Simulation summary

We ran r2SCAN+rVV10 on C8H18N2O4 in P-1 and found that its second-order elastic constant C45 is 0.1 GPa, its second-order elastic constant C46 is -0.4 GPa and its second-order elastic constant C56 is 0.1 GPa.
When a (001)-oriented surface of monoclinic SrCuSbOSe2 in No. 11 (Cu termination above Se, from the bulk band edges) is calculated with HSE06, the surface electron affinity (EA) is 3.59 eV.
We ran r2SCAN+rVV10 on hexagonal Co(10-11) covered by trigonal Si3N4(10-10), which rearranged (remark: this method missed its lab check) and found that its ion-clamped dielectric constant of the film perpendicular to its plane is 4.07.
We ran HSE06 on orthorhombic Sn4SbAs2 in No. 40 (remark: doubtful: it includes the strain energy of another functional's geometry) and found that its formation enthalpy is 0.05 eV/atom.
When holes in tetragonal lanthanum vanadate (LaVO4) in No. 125 is calculated with HSE06 with spin–orbit coupling, the peak τ-scaled power factor σS²/τ at 300 K is 30 ×10¹⁰ W/(m K² s), the peak τ-scaled power factor σS²/τ at 600 K is 49 ×10¹⁰ W/(m K² s) and the peak τ-scaled power factor σS²/τ at 900 K is 55 ×10¹⁰ W/(m K² s).
When monolayer PtSe2 on a Sb(01-12) electrode is calculated with r2SCAN+rVV10 with HSE06 band edges (remark: this method failed a lab check: a barrier's change between two contacts, against spectra), the Schottky barrier Φn is 0.626 eV and the Schottky barrier Φp is 1.12 eV.
When tetragonal Ca2YW2O8(AsO4) in No. 88 is calculated with HSE06, the computed band gap in the presence of spin-orbit coupling is 5.44 eV.
We ran r2SCAN on monoclinic BaPb2F6 in No. 12 and found that its formation enthalpy is -3.00 eV/atom.
When Cr replacing Ag (Cr_{Ag}) in chalcopyrite silver indium sulfide in No. 122 (1 out of 8) is calculated with r2SCAN, the total spin moment ms of the cell is 4.926 μ_B and the highest spin moment of any atom is 3.928 μ_B.
When tetragonal Au6Ag in No. 123 is calculated with AM05, the density of states within about 0.4 eV of the Fermi energy is 0.248 states/eV per atom.
When the chalcopyrite MgGeP2(100)/tetragonal CuBSe2(101) heterojunction is calculated with r2SCAN+rVV10 with HSE06 band edges, the VBO (MgGeP2 − CuBSe2) is 0.02 eV and the CBO (MgGeP2 − CuBSe2) is -0.24 eV.
When hexagonal Zr3Ti2Pt3 in No. 193 is calculated with r2SCAN, the second-order elastic constant C11 is 267 GPa, the second-order elastic constant C12 is 122 GPa, the second-order elastic constant C13 is 105 GPa, the second-order elastic constant C33 is 266 GPa and the second-order elastic constant C44 is 56.1 GPa.
We ran PBEsol on monoclinic Cd2Hg2SiGeSe8 in No. 5 and found that its longitudinal wave speed cL in a polycrystal is 3.064 km/s, its vt (polycrystal) is 1.688 km/s and its Debye temperature derived from elastic moduli is 189.8 K.
We ran r2SCAN on hexagonal LaNi3Pt2 in No. 191 and found that its mean atomic volume is 16.2 Å³ per atom.
When orthorhombic In3Al2N4As in No. 44 is calculated with WC, the density of states within about 0.2 eV of the Fermi energy is 0.084 states/eV per atom.
We ran r2SCAN+rVV10 on triclinic C17H13NOS2 in No. 2 and found that its energy above the hull (EAH) is 191 meV/atom, its cohesive energy is 5.19 eV/atom and its mass per unit volume is 1.50 g/cm^3.